Simulation summary

Within vdW-DF-cx, tetradymite-type Bi2Te2Se [No. 166] is found to have a depth of a free layer's highest filled level below the vacuum's of 5.472 eV, a net moment of a free layer of 0 μB per nm², a calculated excess of a free layer's least direct gap over its band gap of 0.34 eV and a calculated excess of a free layer's band gap over the crystal's of 0.79 eV. TiSe5 [No. 63] was studied in rev-vdW-DF2, where its depth of a free layer's highest filled level below the vacuum's equals 4.92 eV, its step in the vacuum level across a free layer equals 0.00 eV, its calculated excess of a free layer's band gap over the crystal's equals 0.00 eV and its net moment of a free layer equals 0 μB per nm².